DFT results

Formula; Space group; Theory; Remark; Net moment [μB per formula unit]
NaHfS2; R-3m; r²SCAN; -; 0.00
Nb2Co4Al3; P-3m1; r2SCAN+rVV10; another spin order may be lower; 5.39